Simulation summary

Q: What does r2SCAN with HSE06 band edges give for Zn vacancy in ZnBeSi2N4 (space group I-4) (in the growth that favours it most)?
A: The formation energy (EF = Eg/2) is 3.91 eV.

Q: What does GGA-PBEsol give for NbSn2PtTe7Se (space group Pm) (-0.75% uniaxial strain along [001])?
A: The average volume per atom is 27.9 A^3/atom.